Compound, Space group, Method, Result
La2LuMnO6, P2_1/c, GGA-PBE, unit cell volume (Z = 2) 273.4 Å³
Ba3Nb5O15, P4/mbm, r²SCAN, cell volume V 637.1 Å³; number of atoms in the cell 46
SeS, P2, LDA, cell volume V (Z = 3) 129.6 Å³
BaAl2, Fd-3m, PET-OMat-S (machine-learned potential), unit cell volume (Z = 8) 622.9 Å³
C8H10O8P2U, P2_1/c, r²SCAN+rVV10, unit cell volume 618.3 Å³; number of atoms in the cell 58
HfTiN2O, I4mm, LDA, cell volume (10 atoms) 151.9 Å³; volume per atom 15.19 Å³
hexagonal WC, P-6m2, PET-OMAD-S (machine-learned potential), unit cell volume (Z = 1) 20.63 Å³
AcTc2Ru2Ge2, Cmmm, r²SCAN, unit cell volume 251.3 Å³; number of atoms in the cell 14
ScAg2Al, Fm-3m, r²SCAN, unit cell volume 282.2 Å³; number of atoms in the cell 16
MoNb4N5, P-6m2, WC, cell volume V (Z = 1) 106.1 Å³; volume per atom 10.61 Å³
FePd2Pt2, Cm, r²SCAN+rVV10, volume of the unit cell 145.0 Å³; number of formula units Z 2
Ba2(TeO2)(TeO3), Pm, r²SCAN, unit cell volume 186.6 Å³; number of formula units Z 1